crystal  symmetry  method  energy separation between the two highest valence bands [eV]
ZnPbTl2F6  R-3, No. 148  r2SCAN  0.67
Rb2AgVSe4  Fddd  r²SCAN+rVV10  0.00
RbNaZrCl6  P-31c  r²SCAN+rVV10  0.00
TiCs2Ge3O9  P6_3/m, No. 176  r2SCAN  0.00
Au2O3  Fdd2  r2SCAN  0.10
LiY4CuO8  Cmmm  r2SCAN  0.01
SnAg2BaSe3S  P1, No. 1  r²SCAN+rVV10  1.74
GeSb4S7  P-3m1, No. 164  r²SCAN+rVV10  0.09
VO5P  C2/c, No. 15  r2SCAN  0.18
BiAu2Cs4Sb  Amm2, No. 38  r²SCAN+rVV10  0.57
WHfMgO6  P4_2nm, No. 102  r2SCAN  0.24
Ag2S2O7  P-1, No. 2  r2SCAN  0.01